Calculated properties

We ran a photodiode's simulation (drift-diffusion, with HSE06's gap and AMSET on r2SCAN's bands) on Sr4CaO5 [#87] and found that its photodiode cut-off frequency is 2.41 GHz, its bandwidth-efficiency product (BEP) is 2.38 GHz, its saturation current density J_sat is 589.8 A/cm² and its QE at 248 nm is 99 %.
We ran a photodiode's simulation (drift-diffusion from r2SCAN+rVV10 and HSE06, with an input set by hand) on defect chalcopyrite HgIn2Te4 [#82] (wavelength: 670, thickness: 2500, diameter: 30, bias: 5, gap: HSE06, bands: semilocal, shift: 0.8) (remark: with an input set by hand) and found that its photodiode cut-off frequency is 6.17 GHz, its QE at 670 nm is 61 %, its bandwidth-efficiency product (BEP) is 3.76 GHz and its saturation current density J_sat is 1602.1 A/cm².
We ran a photodiode's simulation (drift-diffusion, with HSE06's gap and carriers and r2SCAN's spectrum) on Y3CNS [P3m1] (wavelength: 850, thickness: 600, diameter: 5, bias: 1.2, gap: HSE06, bands: hse06) and found that its photodiode cut-off frequency is 33.66 GHz, its QE at 850 nm is 100 %, its bandwidth-efficiency product (BEP) is 33.66 GHz and its saturation current density J_sat is 20373.4 A/cm².